Simulation summary

According to r²SCAN, AlIrZr (space group Pnma, orthorhombic) has a 4d orbital population per Zr atom (occupied states) of 2.9, an occupied Zr 4d band centre relative to EF of -2.80 eV, a 5d orbital population per Ir atom (occupied states) of 8.1, an occupied Ir 5d band centre relative to EF of -3.34 eV, a 3p orbital population per Al atom (occupied states) of 2.3 and an occupied Al 3p band centre relative to EF of -3.55 eV.
At the r²SCAN level, Ce3Na4S8Tb (space group R-3m, rhombohedral) shows a 5d orbital population per Ce atom (occupied states) of 1.7, a 4f orbital population per Ce atom (occupied states) of 1.2, a barycentre of the filled part of the Ce 4f band referenced to the valence band edge Ev of -0.34 eV, a 5d orbital population per Tb atom (occupied states) of 1.7, a 3p orbital population per S atom (occupied states) of 4.8 and a barycentre of the filled part of the S 3p band referenced to the valence band edge Ev of -3.20 eV.
At the r²SCAN level, CaLa (space group P-3m1, trigonal) shows a 5d orbital population per La atom (occupied states) of 2.4, an occupied La 5d band centre relative to EF of -0.89 eV, a 4f orbital population per La atom (occupied states) of 0.1 and an occupied La 4f band centre relative to EF of -0.67 eV.
According to r²SCAN, CoPdSn4 (space group P4/mmm, tetragonal) has a 3d orbital population per Co atom (occupied states) of 8.1, an occupied Co 3d band centre relative to EF of -1.57 eV, a 4d orbital population per Pd atom (occupied states) of 9.3, an occupied Pd 4d band centre relative to EF of -3.98 eV, a 5s orbital population per Sn atom (occupied states) of 1.4 and an occupied Sn 5s band centre relative to EF of -7.71 eV.
At the r²SCAN level, Ag4CuIn (space group P4/mmm, tetragonal) shows a 3d orbital population per Cu atom (occupied states) of 9.8, an occupied Cu 3d band centre relative to EF of -2.46 eV, a 4d orbital population per Ag atom (occupied states) of 9.8, an occupied Ag 4d band centre relative to EF of -4.95 eV, a 5s orbital population per In atom (occupied states) of 1.2 and an occupied In 5s band centre relative to EF of -5.84 eV.
At the r2SCAN+U level, Ca2CrO4 (space group C2, monoclinic) shows a 3d orbital population per Cr atom (occupied states) of 4.0, a barycentre of the filled part of the Cr 3d band referenced to the valence band edge Ev of -3.43 eV, a 2p orbital population per O atom (occupied states) of 5.1 and a barycentre of the filled part of the O 2p band referenced to the valence band edge Ev of -2.81 eV.
According to r2SCAN+U, BaO4PuRb (space group I4mm, tetragonal) has a 5f orbital population per Pu atom (occupied states) of 4.7, a barycentre of the filled part of the Pu 5f band referenced to the valence band edge Ev of -1.55 eV, a 2p orbital population per O atom (occupied states) of 4.9 and a barycentre of the filled part of the O 2p band referenced to the valence band edge Ev of -2.18 eV.
According to r²SCAN, Y(CO3)F (space group P-62m) has a 2p orbital population per F atom (occupied states) of 5.6 and a barycentre of the filled part of the F 2p band referenced to the valence band edge Ev of -4.22 eV.
According to r²SCAN, PtRhRuTa (space group Pmmm, orthorhombic) has a 5d orbital population per Pt atom (occupied states) of 8.7 and an occupied Pt 5d band centre relative to EF of -4.35 eV.
According to r²SCAN, B4Fe2IrRh2Y2 (space group Fmmm, orthorhombic) has a 5d orbital population per Ir atom (occupied states) of 7.8, an occupied Ir 5d band centre relative to EF of -3.49 eV, a 2p orbital population per B atom (occupied states) of 2.5 and an occupied B 2p band centre relative to EF of -3.65 eV.
According to r²SCAN, As2BaCoNi (space group I-4m2, tetragonal) has a 5p orbital population per Ba atom (occupied states) of 6.0, an occupied Ba 5p band centre relative to EF of -13.96 eV, a 3d orbital population per Co atom (occupied states) of 7.8, an occupied Co 3d band centre relative to EF of -2.56 eV, a 3d orbital population per Ni atom (occupied states) of 8.9 and an occupied Ni 3d band centre relative to EF of -2.20 eV.
According to r2SCAN+rVV10, Ag2GaSnTe4 (space group Fmm2, orthorhombic) has a 4d orbital population per Ag atom (occupied states) of 9.9, an occupied Ag 4d band centre relative to EF of -4.33 eV, a 4s orbital population per Ga atom (occupied states) of 1.2, an occupied Ga 4s band centre relative to EF of -7.63 eV, a 4p orbital population per Ga atom (occupied states) of 1.9 and a 5s orbital population per Sn atom (occupied states) of 1.7.
According to r2SCAN+U, MnH2P2O7 (space group C2/c) has a 3d orbital population per Mn atom (occupied states) of 5.1, a barycentre of the filled part of the Mn 3d band referenced to the valence band edge Ev of -1.84 eV, a 1s orbital population per H atom (occupied states) of 0.4, a barycentre of the filled part of the H 1s band referenced to the valence band edge Ev of -8.80 eV, a 3p orbital population per P atom (occupied states) of 1.1 and a barycentre of the filled part of the P 3p band referenced to the valence band edge Ev of -6.74 eV.
At the r²SCAN level, B2GaRu5V2 (space group P4/mbm, tetragonal) shows a 3d orbital population per V atom (occupied states) of 3.7, an occupied V 3d band centre relative to EF of -1.98 eV, a 4d orbital population per Ru atom (occupied states) of 7.3, an occupied Ru 4d band centre relative to EF of -2.94 eV, a 4s orbital population per Ga atom (occupied states) of 1.0 and an occupied Ga 4s band centre relative to EF of -7.56 eV.
According to r²SCAN, Ni12VZn3 (space group P4/mmm, tetragonal) has a 3d orbital population per V atom (occupied states) of 4.0, an occupied V 3d band centre relative to EF of -2.78 eV, a 3d orbital population per Ni atom (occupied states) of 8.9, an occupied Ni 3d band centre relative to EF of -1.99 eV, a 3d orbital population per Zn atom (occupied states) of 10 and an occupied Zn 3d band centre relative to EF of -7.25 eV.
At the r²SCAN level, Y2Pt2In (space group Cmmm) shows a 5p orbital population per In atom (occupied states) of 2.3 and an occupied In 5p band centre relative to EF of -2.27 eV.